holmium chromium boride (Ho3CrB7) (Cmcm, #63) | r2SCAN | largest spin moment within a sphere without 4f moments: 1.57 μB
TbCo3B2 (P6/mmm) | r2SCAN | largest spin moment within a sphere without 4f moments: 0.62 μB